DFT results

LDA predicts that HgCd4Se5 in I-4 has a volume of the unit cell of 558.6 Å³ and a number of formula units Z of 2.
PBEsol gives Sc2RuCo in P4/mmm a volume of the unit cell (4 atoms) of 60.90 Å³.
PET-OMAD-S+D3(BJ) (machine-learned potential) gives HfZr2S3Se3 in R3 a volume of the unit cell (hexagonal axes, 27 atoms) of 580.0 Å³.
PBEsol predicts that Ru2IrRhCo3 in Pm has a volume of the unit cell of 174.3 Å³, a number of atoms in the cell of 14 and a volume per atom of 12.45 Å³.
HSE06 predicts that CrTaV2O6 in R3 has a volume of the unit cell (hexagonal axes, 30 atoms) of 318.0 Å³.
PBEsol gives Pt2NiCu9 in P-3m1 a volume of the unit cell (Z = 1) of 143.2 Å³ and a volume per atom of 11.94 Å³.
r²SCAN predicts that CoSc5Nb6O24 in P-1 has a volume of the unit cell (Z = 2) of 828.7 Å³.
PBEsol predicts that AlB2-type yttrium diboride in P6/mmm has a volume of the unit cell (3 atoms) of 35.47 Å³.